When VSiF6 in R-3 is calculated with r2SCAN+U, the m_e* is 4.20 m₀.
When NbHS2 in R3m is calculated with r2SCAN+rVV10, the m_e* is 0.79 m₀.
When MoRb4S4 in P-43m is calculated with WC (remark: doubtful: the gap is so narrow that the bands may be inverted), the m_e* is 0.96 m₀.
When Rb4LiH5 in R-3m is calculated with r2SCAN meta-GGA (remark: doubtful), the m_e* is 0.49 m₀.
When Na2SnI4 in Cmmm is calculated with WC, the m_e* is 0.44 m₀.
When Al6P4SbAs in C222 is calculated with rSCAN (remark: doubtful), the m_e* is 0.32 m₀.
We ran HSE06 hybrid DFT on Cu2SrSiS4 in I-42m and found that its m_e* is 0.47 m₀.
We ran r2SCAN meta-GGA on Li2NaAsF6 in R3 and found that its m_e* is 1.60 m₀.
We ran r2SCAN meta-GGA on AgGeTaO5 in C2/c and found that its m_e* is 0.56 m₀.
We ran MGGAC on GaAl2As3 in P3m1 (+2.4% biaxial strain in the (0001) plane) and found that its m_e* is 0.20 m₀.
We ran MS2 on SnMg2SiAs4 in I-4 and found that its m_e* is 0.14 m₀.
We ran GFN1-xTB (tight binding) on GeSi13 in Cm (+1.6% uniaxial strain along [010]) (remark: doubtful: the gap is so narrow that the bands may be inverted) and found that its m_e* is 0.34 m₀.